Li2ZrBr5Cl in Cc; DFT (r2SCAN); E_form: -1.75 eV/atom
potassium sodium copper carbide KNa2CuC4 in R-3m; DFT (r2SCAN); E_form: 0.21 eV/atom
WTeS in R3m; r2SCAN+D4; E_form: -0.44 eV/atom
Fe(CN)2 in P42/mnm; r2SCAN+rVV10; E_form: 0.38 eV/atom
lithium manganese oxide LiMn4O5 in C2/m; DFT (r2SCAN); E_form: -2.00 eV/atom
InB5N6 in R32; PET-MAD-S 1.6 (machine-learned potential) (remark: doubtful: it includes the strain energy of another functional's geometry); E_form: -0.83 eV/atom
RuSiP in P21/c; DFT (r2SCAN); E_form: -0.36 eV/atom
K4Ge3Te6 in C2; DFT (r2SCAN); E_form: -0.70 eV/atom
thallium cadmium tin telluride Tl2CdSnTe4 in I-42m; r2SCAN+rVV10; E_form: -0.38 eV/atom
Li3Sb(BO3)2 in P21/c; DFT (r2SCAN); E_form: -2.16 eV/atom
La-Mg-Cu compound LaMg4Cu in P-62m; DFT (r2SCAN); E_form: -0.13 eV/atom
ZrBrCl in R3m; r2SCAN+rVV10; E_form: -1.77 eV/atom
La-Ti-Au-Bi compound La3TiAu2Bi3 in P63/mcm; r2SCAN+rVV10; E_form: -0.85 eV/atom
Li-Sn compound Li5Sn in Immm; DFT (PBEsol); E_form: -0.30 eV/atom
titanium tungsten aluminum carbide Ti3WAl2C2 in P3m1; DFT (PBE); E_form: -0.62 eV/atom
alpha-NaOH in Cmcm; PBE0; E_form: -1.36 eV/atom; vs lab value: formation enthalpy -425 kJ/mol (rhombic, 298 K)